DFT results

Ga8 O28 Os1 Ti7 (P1) by DFT-HSE06 -> net moment 0.00 μB/formula unit
Co4 Ni2 Pd5 Pt1 (P1) by DFT-r2SCAN (remark: another spin order may be lower) -> net moment 11.46 μB/formula unit
Cu1 Se4 V2 (Fd-3m) by DFT-r2SCAN -> net moment 3.1 μB/formula unit
Au2 Ge5 (Pmma) by DFT-r2SCAN -> net moment 0.00 μB/formula unit
C1 Cu1 N1 (P63mc) by DFT-r2SCAN -> net moment 0.00 μB/formula unit
Zn3Mo2O9 (P21/m) by DFT-HSE06 -> net moment 0.00 μB/formula unit
Mg1 Pt3 (P63/mmc) by DFT-r2SCAN -> net moment 0.00 μB/formula unit
B2 Na3 O12 V3 (P31m) by PBE+U -> net moment 0.00 μB/formula unit
Li9Sr2Ga8 (R-3m) by DFT-r2SCAN -> net moment 0.00 μB/formula unit
Cr1 Ga5 Rh6 (Cmmm) by DFT-r2SCAN -> net moment 0.00 μB/formula unit
Ag1 F6 Tl1 (P42/m) by DFT-r2SCAN -> net moment 0.00 μB/formula unit
Al2 Ge2 Ra1 (I4/mmm) by DFT-r2SCAN -> net moment 0.00 μB/formula unit